Calculated properties

NiAs-type BaO (#194) by DFT-r2SCAN → Fröhlich effective mass for holes 1.0 m_0, electron effective mass in the Fröhlich model 0.59 m_0
Mg<sub>2</sub>Si<sub>2</sub>As<sub>3</sub>P (#5) by DFT-r2SCAN → Fröhlich effective mass for holes 0.36 m_0, electron effective mass in the Fröhlich model 0.35 m_0